Computed values

| Compound | Space group | Method | Plasma energy [eV] | √⟨v_F²⟩ [×10⁵ m/s] | Product of resistivity and mean free path [×10⁻¹⁶ Ω m²] | ωp,min [eV] | Maximum Drude plasma frequency [eV] | Figure of merit ρλ along the optimal transport axis [×10⁻¹⁶ Ω m²] |
|---|---|---|---|---|---|---|---|---|
| Nb10C7 | C2/m, #12 | DFT-r2SCAN | 2.33 | 2.92 | 28.4 | 2.20 | 2.55 | 24.9 |
| Ca2Mg3Sn4 | Cmce, #64 | DFT-r2SCAN | 3.69 | 4.90 | 19.3 | 2.84 | 4.17 | 16.1 |
| PtAu2Sn6 | P-31m, #162 | DFT-r2SCAN | 5.17 | 8.32 | 15.9 | 5.11 | 5.21 | 15.3 |
| CaMg4Ga | Pmma, #51 | DFT-r2SCAN | 3.96 | 6.51 | 21.6 | 3.24 | 4.61 | 16.7 |